DFT results

Compound; Space group; Method; Remark; M_tot per f.u. [Bohr magnetons]
orthoferrite ytterbium ferrite; Pnma; r²SCAN+U; -; 0.00
NpIn3; Pm-3m; DFT (LDA); -; 0.00
La3VO7; Cmcm; DFT (r2SCAN); -; 0.00
CsCd2Te3; P42/mmc; r²SCAN+rVV10; -; 0.00
TmScRh2Te2; P21/m; r²SCAN+rVV10; 4f moments left out; 0.00
full-Heusler Co2FeSi; -; DFT (r2SCAN); -; 5.98
ZnNiSi2O6; Pbca; r²SCAN+U; -; 0.00
Ir3Pt2Cu3; P-6m2; DFT (r2SCAN); -; 0.00